Calculated properties

AgScSiSe<sub>4</sub> [I-4] by DFT-r2SCAN → formation energy from the elements -0.85 eV per atom
trigonal Pr<sub>2</sub>O<sub>2</sub>S(0001)/cubic GaAs(111)A interface, coincidence cell 2 by r²SCAN+rVV10 → work of separation (WoS) 1.29 J/m^2, minimum interfacial distance 2.01 angstrom, potential step due to the interface dipole -1.33 eV
ZnMnSn<sub>2</sub>O<sub>6</sub> [R3], at 600 K by r²SCAN+U → cubic-to-harmonic force ratio in percent at classical thermal displacements 21, four-phonon scattering as a percentage of all scattering of heat-carrying phonons 18, Wigner coherence term as a percentage of total κ<sub>L</sub> 17
Na2TlPuBr6 [R3] by DFT-HSE06 → computed direct band gap 3.32 eV
CuPS3 [P42/mnm], holes by HSE06+SOC → thermopower at 900 K for a doping level of 1e+18 cm⁻³ 794 uV/K, thermopower at 900 K for a doping level of 1e+19 cm⁻³ 596 uV/K, thermopower at 900 K for a doping level of 1e+20 cm⁻³ 398 uV/K, thermopower at 900 K for a doping level of 1e+21 cm⁻³ 206 uV/K
SrRh<sub>3</sub>BAs [Cmcm] by DFT-r2SCAN → zz component of the Sr electric-field-gradient tensor in its principal axis system 3.66 ×10²¹ V/m², EFG asymmetry parameter η at the Sr site 0.13, Sr NQCC (absolute value) 27.0 MHz, maximum strontium nuclear quadrupole resonance (NQR) frequency 4.50 MHz, zz component of the B electric-field-gradient tensor in its principal axis system 0.33 ×10²¹ V/m², EFG asymmetry parameter η at the B site 0.38
Nb<sub>2</sub>W<sub>5</sub> [R-3m] by DFT-r2SCAN → density of states at the Fermi energy including spin-orbit interaction 0.39 per eV per atom, cohesive energy with SOC 7.29 eV per atom
VF<sub>5</sub>(0 0 1) [Pnma], top layer half a layer of F, then F by r²SCAN+rVV10 → isotropic part of the surface stress tensor (positive for tension) 0.0 N/m
ScTi3N4 [I4/mmm] by DFT-r2SCAN → bulk elastic modulus 273 GPa
CaFeRhGe2 [I-4m2] by DFT-r2SCAN → G-modulus 50.7 GPa, Young's modulus (Y) 130 GPa, lateral contraction ratio ν 0.28, ρ 6.53 g cm⁻³, inverse volume compressibility 100 GPa, universal anisotropy index A^U 0.12
Tl2PbF2I4 [I4/mmm] by r²SCANh → computed direct band gap 1.169 eV
SrCaN4 [C2] by DFT-r2SCAN → formation energy from the elements -0.62 eV per atom
IrSn [P6/mmm] by DFT-r2SCAN → ρ 13.04 g cm⁻³, energy above the convex hull of competing phases 78 meV per atom, E<sub>coh</sub> per atom 5.37 eV per atom, DOS(E<sub>F</sub>) 0.26 per eV per atom
ZrGa<sub>2</sub>F<sub>8</sub> [C2/m] by evGW@r²SCAN → computed band gap E<sub>g</sub> 8.32 eV
VFe<sub>3</sub> [Pm-3n] by DFT-HSE06 (remark: doubtful) → electronic DOS in a window of about ±0.2 eV centered on the Fermi energy 0.449 states/eV per atom, spin polarization ratio near the Fermi energy -9.56 %, maximum site-projected spin moment 2.815 μB
Sr<sub>2</sub>Ni<sub>4</sub>GeP<sub>3</sub> [P-4m2] by DFT-r2SCAN → first-neighbor distance r(Ni–P) 2.34 angstrom, first-neighbor distance r(Ni–Ge) 2.35 angstrom, first-neighbor distance r(Sr–P) 3.11 angstrom
V<sub>2</sub>MnNiIr<sub>2</sub>Al<sub>2</sub> [P-4m2] by DFT-r2SCAN → product of resistivity and electron mean free path along the least favourable axis 14.5 ×10⁻¹⁶ Ω m², current spin polarization -7 %
F-43m GaN(110) on P-3m1 SrMg2N2(0001) by r²SCAN+rVV10 with HSE06 band edges → valence-band edge of the film above that of the substrate -0.740 eV, conduction-band edge of the film above that of the substrate -0.682 eV
MoBr6 [P-31m], at 4.5 GPa by HSE06+D3(BJ) → computed direct band gap 0.380 eV
BaSrZnS<sub>3</sub> [Pnma] by r²SCAN+rVV10 → mean net atomic charge of Ba from Bader analysis 1.47 e, mean net atomic charge of Sr from Bader analysis 1.54 e, mean net atomic charge of Zn from Bader analysis 0.87 e, mean net atomic charge of S from Bader analysis -1.30 e
Mg2Pd5Hg5Te2 [Cmcm] by DFT-r2SCAN → ρ 10.88 g cm⁻³, E<sub>coh</sub> per atom 2.61 eV per atom, DOS(E<sub>F</sub>) 0.24 per eV per atom
TaW<sub>3</sub>S<sub>6</sub>Se<sub>2</sub> [Pmm2] by OFR2 → electronic DOS in a window of about ±0.4 eV centered on the Fermi energy 0.224 states/eV per atom
MgYRh<sub>2</sub>Ga<sub>2</sub> [P-3m1] by MS0 → formation energy from the elements -0.81 eV per atom
HgReO4Cl [C2/m] by r²SCAN+rVV10 shifted to the HSE06 gap → refractive index n<sub>b</sub> at 589 nm 1.95, principal refractive index at 589 nm (17° from a) 1.98, refractive index (589 nm, 46° from c) 2.11